compound  space group  functional  result
Pb4 S1 Se1 Te2  P4/mmm, no. 123  GFN1-xTB (tight binding)  conventional cell volume 221.9 Å³; number of formula units Z 1; volume per atom 27.74 Å³
rutile (TiO2)  -  DFT-HSE06  conventional cell volume (6 atoms) 61.80 Å³
Ga3Se2S  P3m1  HSE06+D3  cell volume (Z = 2) 289.6 Å³
zirconium titanium iron arsenide (Zr2Ti4FeAs2)  Amm2, no. 38  DFT-r2SCAN  unit cell volume 304.3 Å³; number of atoms in the cell 18; volume per atom 16.91 Å³
LuZn3PAs2  P-6m2  rev-vdW-DF2  unit-cell volume (7 atoms) 178.8 Å³
cesium copper manganese iodide (Cs2CuMnI6)  I4/mmm, no. 139  DFT-r2SCAN  volume of the conventional unit cell (20 atoms) 797.0 Å³; volume per atom 39.85 Å³
Al3 As2 P1  Imm2, no. 44  GFN1-xTB (tight binding)  volume of the unit cell (12 atoms) 258.0 Å³; volume per atom 21.50 Å³
magnesium lead sulfide (Mg2PbS3)  P-3m1, no. 164  DFT-HSE06  volume of the unit cell 122.5 Å³; number of atoms in the cell 6
sodium thallium oxide (NaTlO)  P63mc, no. 186  DFT-r2SCAN  volume of the conventional unit cell 120.2 Å³; number of formula units Z 2
platinum rhodium telluride (Pt7Rh2Te8)  R-3m, no. 166  r2SCAN+rVV10  unit cell volume (hexagonal axes) 1133 Å³; number of atoms in the cell 51; volume per atom 22.21 Å³
rubidium praseodymium copper selenide (RbPr2CuSe4)  Cmcm, no. 63  DFT-PBE  volume of the unit cell (Z = 4) 934.1 Å³
barium gadolinium nickel oxide (BaGd2NiO5)  Immm, no. 71  r2SCAN+U+rVV10  cell volume V 251.1 Å³; number of formula units Z 2; volume per atom 13.95 Å³